Computed values

Li5Zn2Al2 (P-3m1) / DFT (r2SCAN) / unit-cell volume (Z = 1): 136.1 Å³
LaAlN2 (P212121) / DFT-PBEsol / unit-cell volume (Z = 4): 231.5 Å³
Sn3Ge8C (P3m1) / AM05 / unit-cell volume (Z = 1): 288.9 Å³
WMo3N4 (P-6m2) / PET-OMAD-S (machine-learned potential) / unit-cell volume: 79.05 Å³ / number of formula units Z: 1
MnFeSc2O6 (P21/m) / r²SCAN+U / unit-cell volume: 221.8 Å³ / number of atoms in the cell: 20
Pt2Ni3Si4 (P3m1) / HISS (remark: doubtful: it relaxed to a cell whose proportions differ from the given one's by over 8%) / unit-cell volume: 122.3 Å³ / number of formula units Z: 1
ordered Zr0.5Ti0.5O2 (Pc) / DFT (r2SCAN) / unit-cell volume (36 atoms): 387.0 Å³
Zr3Ti2Zn (P4/mmm) / r²SCAN+D3(BJ)-ATM / unit-cell volume (Z = 1): 117.3 Å³ / volume per atom: 19.55 Å³